| crystal | space group | method | remark | result |
|---|---|---|---|---|
| Ir2CaB2 | Fddd | r2SCAN + spin-orbit coupling | The undoped crystal's own electrons and holes change the coefficient by 10 μV/K or more up to 10²¹ per cm³ at 300 K, up to 10²¹ at 600 K and up to 10²¹ at 900 K, and the second set's often at heavier doping and lower temperature too. Those values hang on the overlap, and on giving electrons and holes the same relaxation time. r2SCAN can close a real gap. HSE06 gives these bands no gap | Seebeck coefficient S (undoped, DOS scattering, 300 K) 2 μV K⁻¹; Seebeck coefficient S (undoped, DOS scattering, 600 K) 7 μV K⁻¹; Seebeck coefficient S (undoped, DOS scattering, 900 K) 13 μV K⁻¹ |
| beta-silver mercuric iodide | - | r2SCAN + spin-orbit coupling | - | Seebeck coefficient S (undoped, DOS scattering, 900 K) -716 μV K⁻¹ |
| WMoSe4 | P-6m2 | r2SCAN + spin-orbit coupling | The undoped crystal's own electrons and holes change the coefficient by 10 μV/K or more up to 10¹⁸ per cm³ at 900 K, and the second set's often at heavier doping and lower temperature too. Those values hang on the gap, and on giving electrons and holes the same relaxation time. r2SCAN usually makes a gap too narrow. HSE06 gives these bands a gap of 1.30 eV | Seebeck coefficient S (undoped, DOS scattering, 600 K) 231 μV K⁻¹; Seebeck coefficient S (undoped, DOS scattering, 900 K) 240 μV K⁻¹ |
| CdHg2Se3 | Cc | r2SCAN + spin-orbit coupling | The undoped crystal's own electrons and holes change the coefficient by 10 μV/K or more up to 10¹⁹ per cm³ at 300 K, up to 10²⁰ at 600 K and up to 10²⁰ at 900 K, and the second set's often at heavier doping and lower temperature too. Those values, of which some even have their sign reversed, hang on the gap, and on giving electrons and holes the same relaxation time. r2SCAN can close a real gap | Seebeck coefficient S (undoped, DOS scattering, 300 K) -51 μV K⁻¹; Seebeck coefficient S (undoped, DOS scattering, 600 K) -42 μV K⁻¹; Seebeck coefficient S (undoped, DOS scattering, 900 K) -37 μV K⁻¹ |